Computed values

| formula | space group | method | Drude plasma frequency [eV] | r.m.s. Fermi speed [×10⁵ m/s] | resistivity–mean free path product (ρλ) [×10⁻¹⁶ Ω m²] | minimum unscreened plasma frequency [eV] | ħω_p (max) [eV] | figure of merit ρλ along the optimal transport axis [×10⁻¹⁶ Ω m²] |
|---|---|---|---|---|---|---|---|---|
| Pd$_{15}$PtSn$_{4}$ | P4/mmm | DFT (r2SCAN) | 2.13 | 2.84 | 36.8 | 1.74 | 2.29 | 32.2 |